Computed values

Task: estimate the r2SCAN, harmonic result for β-tellurium trioxide.
Answer: lowest zone-center optical phonon frequency from r2SCAN (imaginary modes shown as negative) 227 cm⁻¹, r2SCAN maximum zone-center phonon frequency without the nonanalytic correction 847 cm⁻¹, lowest cell-doubling phonon frequency (r2SCAN, negative if imaginary) 95 cm⁻¹, r2SCAN most negative phonon frequency (0 if no imaginary modes) 0 cm⁻¹, phonon cutoff frequency from r2SCAN 873 cm⁻¹ and ⟨ωph⟩ (r2SCAN) 419 cm⁻¹

Task: estimate the r2SCAN, harmonic result for orthorhombic tantalum monohydride [Cccm, orthorhombic] (element: H).
Answer: lowest zone-center optical phonon frequency from r2SCAN (imaginary modes shown as negative) 76 cm⁻¹, r2SCAN maximum zone-center phonon frequency without the nonanalytic correction 1467 cm⁻¹, lowest cell-doubling phonon frequency (r2SCAN, negative if imaginary) 38 cm⁻¹, r2SCAN most negative phonon frequency (0 if no imaginary modes) 0 cm⁻¹, phonon cutoff frequency from r2SCAN 1475 cm⁻¹ and ⟨ωph⟩ (r2SCAN) 732 cm⁻¹